Calculations on Mg4Pd3In in P4/mmm with PET-MAD-S 1.6 (machine-learned potential) (remark: without LO-TO splitting) yield a top optical phonon of 292 cm⁻¹.
With r2SCAN meta-GGA, we obtain for BaPa4O10 in I4/mmm a mean interband ε2 from 800 to 2500 nm of 6.0.
Calculations on Hf2SnSSe5 in P3m1 with HISS yield a computed widest gap near the Fermi level of 1.414 eV and a computed gap between filled and empty levels of 1.414 eV.
Calculations on Y4IrPd3 in P4/mmm with r2SCAN meta-GGA yield a resistivity times mean free path along worst axis of 14.0 ×10⁻¹⁶ Ω m².
Calculations on Sc4AgGa3 in P4/mmm with r2SCAN meta-GGA yield a highest phonon energy of 34 meV.
Calculations on a neutral S monovacancy (VS) (next to 2 Ti and 1 W) in W2TiMoS8 in Pmm2 (relative to the pure elements, supercell of 24 atoms) with r²SCAN+SOC (remark: doubtful: it includes the strain energy of another functional's geometry) yield a defect formation energy of 2.00 eV.
Calculations on RbNa2NbO4 in I-42m with r²SCAN shifted to the HSE06 gap yield an onset of direct absorption at 1 per μm of 6.34 eV, a computed onset above band gap of 0.60 eV, an onset of direct absorption at 10 per μm of 6.79 eV, a direct absorption at 589 nm of 0.00 per μm and an efficiency of an ideal solar cell 0.5 μm thick by direct absorption of 0.0 %.
With r²SCAN+rVV10, we obtain for K3Ac2NpTe6 in C2/m a volume of 39.5 Å³ per atom.
Calculations on Y2Bi4S9 in P-3c1 with r²SCAN+rVV10 yield an energy above hull of 52 meV/atom, a cohesive energy of 4.16 eV/atom, a density of 5.45 g/cm³ and a formation energy with spin-orbit coupling of -0.965 eV/atom.
With r²SCAN+rVV10, we obtain for Na3CeBi3Se8 in R-3m an energy of formation of -1.03 eV per atom.
With HSE06 + SOC, we obtain for electrons in Sc2(CO3)3 in I2_13 (remark: The electrons are so heavy that they may hop rather than move in bands, which the calculation assumes) a Seebeck coefficient at 300 K (doping 1e+18 per cm³) of -785 μV/K, a Seebeck coefficient at 300 K (doping 1e+19 per cm³) of -587 μV/K, a Seebeck coefficient at 300 K (doping 1e+20 per cm³) of -389 μV/K and a Seebeck coefficient at 300 K (doping 1e+21 per cm³) of -192 μV/K.
With r²SCAN+rVV10, we obtain for a film of NiSb2 (010) (Pnnm) on Mg3Nb6O11 (11-20) (P-3m1) (remark: this method failed a lab check: work of separation) a work of separation of 1.10 J/m².
With r2SCAN meta-GGA, we obtain for CaPtGeSi in Cmcm a field gradient Vzz (Ca) of 1.55 ×10²¹ V/m², a field gradient's asymmetry (Ca) of 0.27, a quadrupole coupling size (Ca) of 1.53 MHz, a highest NQR line (Ca) of 0.326 MHz and a field gradient Vzz (Ge) of 5.46 ×10²¹ V/m².
With r2SCAN meta-GGA, we obtain for Sr5Pt4 in Pnma an elastic constant (C11) of 54.0 GPa, an elastic constant (C12) of 22.5 GPa, an elastic constant (C13) of 33.4 GPa, an elastic constant (C22) of 71.0 GPa, an elastic constant (C23) of 31.8 GPa and an elastic constant (C33) of 75.9 GPa.
Calculations on Rb2Li5B7O14 in Ama2 with r2SCAN meta-GGA yield a largest Pockels coefficient of 0.63 pm/V, a largest n3r of 2.44 pm/V and a largest n3r over the permittivity along the field of 0.39 pm/V.
With r2SCAN meta-GGA, we obtain for PtPd2Cu9 in P4/mmm a lattice constant a of 3.675 Å and a lattice constant c of 11.04 Å.
Calculations on Cd4SeS3 in R3m with r²SCAN + SOC yield a valence spin splitting of 0.00 meV and a conduction spin splitting of 0.00 meV.
With r²SCAN+rVV10, we obtain for BaSr2Ni in Cmcm a quadrupole coupling size (Sr) of 14.3 MHz, a highest NQR line (Sr) of 2.39 MHz, a field gradient Vzz (Ni) of -4.35 ×10²¹ V/m², a field gradient's asymmetry (Ni) of 0.34, a quadrupole coupling size (Ni) of 17.0 MHz and a highest NQR line (Ni) of 8.68 MHz.
With HSE06 hybrid DFT, we obtain for CdZn3S2Se2 in Amm2 (at the lattice parameters of MgZn3S2Se2) a computed smallest direct gap of 2.311 eV.
Calculations on BaPd6In6 in Immm with r2SCAN meta-GGA yield an electrons per atom (filled shells, In 5p) of 2.0 and a band centre from the Fermi level (filled shells, In 5p) of -3.25 eV.
Calculations on electrons in Sr2CaAs2 in Ibam with r²SCAN + SOC yield a Seebeck coefficient at 300 K (doping 1e+18 per cm³) of -352 μV/K, a Seebeck coefficient at 300 K (doping 1e+19 per cm³) of -193 μV/K, a Seebeck coefficient at 300 K (doping 1e+20 per cm³) of -116 μV/K and a Seebeck coefficient at 300 K (doping 1e+21 per cm³) of -58 μV/K.
With r²SCAN+rVV10, we obtain for AuGaTe2 in Ibam a sunlight absorbed by an opaque piece of 64 %, a daylight through a 10 nm film of 40 %, a width of hyperbolic range of 0.00 eV and a mean interband ε2 from 800 to 2500 nm of 0.64.
Calculations on a film of Ta (100) (Im-3m) on HfO2 (001) (P4_2/nmc) with r²SCAN+rVV10 (remark: this method failed a lab check: work of separation) yield a work of separation of 2.43 J/m².
With r2SCAN meta-GGA, we obtain for Si(001)/SiO2 interface with interstitial Fe, abrupt model (0.84×10¹⁴/cm²) (remark: an idealized interface; this method failed its lab check) a segregation energy (from the interior of Si) of 0.17 eV and a potential step from the dopant (rise of SiO2's bands against Si's) of -0.04 eV.
Calculations on Ca5Pt3 in I4/mcm with r2SCAN meta-GGA yield a reflectance (450 nm) of 43 %, a reflectance (550 nm) of 50 %, a reflectance (633 nm) of 55 % and a reflectance (650 nm) of 56 %.
Calculations on CuFe2(AsO4)2(OH)2 in P-1 with r²SCAN+U yield a net moment of 0.00 μB per atom.
Calculations on SnGeO4 in I41md with r²SCAN+rVV10 yield a net moment of 0.00 μB per atom.
With HSE06 + SOC, we obtain for electrons in Ba3SrS4 in Cmmm a Seebeck coefficient at 600 K (doping 1e+18 per cm³) of -590 μV/K, a Seebeck coefficient at 600 K (doping 1e+19 per cm³) of -392 μV/K, a Seebeck coefficient at 600 K (doping 1e+20 per cm³) of -203 μV/K and a Seebeck coefficient at 600 K (doping 1e+21 per cm³) of -64 μV/K.
Calculations on Cd5TeS4 in R3m with r²SCAN+rVV10 yield a states at Fermi level with spin-orbit coupling of 0.004 per eV per atom.
With r²SCAN+U, we obtain for ZnNiVO4 in Imma an energy of formation of -1.93 eV per atom.
Calculations on a (0 0 1) slab of CoPt in Pmma (Co-terminated, with Pt beneath) with r2SCAN meta-GGA yield a work function of 4.77 eV.
With PBEsol+DMFT, we obtain for a (1 0 1) slab of Fe2Ir3Zn in P4/mmm (film thickness 10.4 Å) a largest lasting moment of a d shell in the paramagnet of 2.508 μB and a largest instantaneous moment of a d shell of 2.770 μB.